[DFT (r2SCAN)] CoRuHf3Si4 in Cm: unit-cell volume = 278.1 Å³, number of atoms in the cell = 18
[DFT (r2SCAN)] beta-HfMo2O8 in C2/c: cell volume V = 568.1 Å³, number of atoms in the cell = 44
[DFT (LDA)] Mg2Ti6Zn in I4/mmm: unit cell volume = 300.6 Å³, number of formula units Z = 2
[DFT (r2SCAN)] Lu2MgHfO6 in P2_1/c: cell volume = 235.4 Å³, number of formula units Z = 2
[DFT (r2SCAN)] K3AgAu2As2 in C2/m: cell volume V (16 atoms) = 442.1 Å³
[DFT-PBEsol] Ti2Ag3 in I4/mmm: cell volume = 165.9 Å³, number of formula units Z = 2
[MACE-MPA-0 (machine-learned potential)] IrCo2 in P-3m1 (remark: not the ground state): cell volume V (3 atoms) = 37.34 Å³
[AM05] Ba4Zn2Sb3P in Cm: unit cell volume = 665.5 Å³, number of atoms in the cell = 20